First-principles data

When trirutile MgTa2O6 (ion: H, by: interstitial, directions: 1) is calculated with r²SCAN (on a learned potential's structures, which DFT didn't relax again where its forces were small, with any size correction from that potential's own relaxations), the migration barrier for interstitial H is 0.78 eV.